- SrCa7Co6Fe2O24 (Amm2, No. 38): r²SCAN+U states at the Fermi level 0.097 per eV per atom
- Sc2Cu4Ga3 (Cmce): r2SCAN permittivity at 633 nm (ε1) -8.2, permittivity at 633 nm (ε2) 12
- indium chromium gallium fluoride (InCrGaF6) (C2, No. 5): PBEsol+DMFT largest lasting moment of a d shell in the paramagnet 3.941 μB, largest instantaneous moment of a d shell 3.965 μB
- murdochite-type Mg6MnO8: PBEsol+U electronic permittivity 3.66, ionic permittivity 5.59, refractive index 1.91, birefringence 0.000, reflectance below the gap 0.098, electronic polarisability 16.5 Å³ per formula unit
- ScRuIrIn intermetallic (Pmmm, No. 47): r2SCAN mean interband ε2 from 800 to 2500 nm 17
- tin vanadium fluoride (Sn2VF8) (C2/m, No. 12): r²SCAN+U+rVV10 Curie Weiss temperature 0.77 K
- copper indium gallium selenide (Cu2InGaSe4) (I-4, No. 82): r²SCAN shifted to the HSE06 gap refractive index at long wavelengths 2.93, electronic permittivity 8.58, refractive index at 589 nm 3.18, birefringence at long wavelengths 0.032, birefringence at 589 nm 0.049, onset of direct absorption at 1 per μm 1.11 eV
- MgAg2Al (P4/mmm): r2SCAN shear modulus 36.7 GPa, Young's modulus 96.6 GPa, Poisson ratio 0.32, density 6.53 g/cm³, hydrostatic bulk modulus 87.7 GPa, universal anisotropy index 3.4
- C3H7O8Yb (P-1, No. 2): r²SCAN+rVV10 shifted to the HSE06 gap refractive index at 589 nm (nearly perpendicular to the ac plane) 1.48, refractive index at 589 nm (at 5° from c) 1.48, refractive index at 589 nm (at 5° from a) 1.66
- scandium(III) selenide (Fddd, No. 70): r2SCAN (remark: without LO-TO splitting) highest zone-center phonon 299 cm⁻¹
- Zr4SnC2Se (P-6m2, No. 187): r²SCAN+rVV10 formation energy -1.19 eV per atom
- Ag3BiTe3 (R-3): r²SCAN+rVV10 distance to the next valence band 0.03 eV